Computed values

At the DFT (PBEsol) level, YRu2Si2 (I4/mmm) shows a conventional cell volume (Z = 2) of 162.6 Å³.
According to rev-vdW-DF2, antimony selenoiodide (Pnma) has a conventional cell volume (Z = 4) of 382.2 Å³.
At the PET-OMAD-S+D3(BJ) (machine-learned potential) level, Re2MoS5Se (Cm) shows a conventional cell volume of 301.3 Å³ and a number of formula units Z of 2.
According to GAM, Hg5Cu3 (P4/mmm) (remark: doubtful: it relaxed to a cell whose proportions differ from the given one's by over 8%) has a conventional cell volume of 162.9 Å³ and a number of formula units Z of 1.
At the DFT (PBE) level, beta-tridymite SiO2 (P63/mmc) shows a conventional cell volume (12 atoms) of 207.6 Å³.
At the DFT (r2SCAN) level, Tm4Zr3O12 (P-1) shows a conventional cell volume (19 atoms) of 242.4 Å³.
According to DFT (r2SCAN), Ra3BaO4 (P-6m2) has a conventional cell volume of 180.9 Å³ and a number of atoms in the cell of 8.
According to r2SCAN+rVV10, Sn2IBr3 (C2/m) has a conventional cell volume of 834.0 Å³, a number of formula units Z of 4 and a volume per atom of 34.75 Å³.
According to PET-OMAD-S (machine-learned potential), Al2Si2AsP (Cm) has a conventional cell volume of 508.6 Å³, a number of atoms in the cell of 24 and a volume per atom of 21.19 Å³.
At the DFT (LDA) level, In3NAs2 (I-4m2) shows a conventional cell volume (Z = 2) of 273.9 Å³.
According to r2SCAN+U+rVV10, Ba2CrO2(CO3) (Pmc2_1) has a conventional cell volume (18 atoms) of 258.5 Å³.
At the r2SCAN+rVV10 level, SrPbTi2O6 (Fm-3m) shows a conventional cell volume of 480.9 Å³ and a number of atoms in the cell of 40.
According to DFT (PBEsol), CoAu2Ga2 (P3m1) has a conventional cell volume of 81.11 Å³, a number of formula units Z of 1 and a volume per atom of 16.22 Å³.
According to DFT (r2SCAN), UNiOs2 (Fm-3m) has a conventional cell volume of 253.9 Å³ and a number of formula units Z of 4.
At the DFT (r2SCAN) level, BaCa2(O2)3 (P6_3/mcm) shows a conventional cell volume (18 atoms) of 283.0 Å³.
At the PET-OMat-S (machine-learned potential) level, ordered FeSn1.5Si0.5 (I4mm) shows a conventional cell volume (12 atoms) of 217.0 Å³.
At the HSE06+D3(BJ) level, Hf3TaS2Te5Se (Pm) shows a conventional cell volume of 299.9 Å³ and a number of formula units Z of 1.
At the PET-OMAD-S+D3(BJ) (machine-learned potential) level, In2NI (R3m) shows a conventional cell volume (hexagonal axes, Z = 3) of 288.6 Å³ and a volume per atom of 24.05 Å³.
According to DFT (r2SCAN), Li2SiAs2 (P-4m2) has a conventional cell volume (5 atoms) of 91.90 Å³.
At the DFT (PBE) level, CsKPb2I6 (P4/mmm) shows a conventional cell volume (10 atoms) of 528.3 Å³ and a volume per atom of 52.83 Å³.
At the DFT (PBE) level, ilmenite sodium niobate shows a conventional cell volume (hexagonal axes, 30 atoms) of 398.6 Å³.
According to DFT (PBEsol), Rh4CoSi2 (R-3m) has a conventional cell volume (hexagonal axes, Z = 3) of 278.0 Å³.
At the PET-OMat-S (machine-learned potential) level, niobium phosphide (F-43m) shows a conventional cell volume of 174.8 Å³, a number of atoms in the cell of 8 and a volume per atom of 21.85 Å³.
According to PET-OMat-S+D3(BJ) (machine-learned potential), Hf5S2Se8 (P-3m1) has a conventional cell volume of 356.0 Å³ and a number of formula units Z of 1.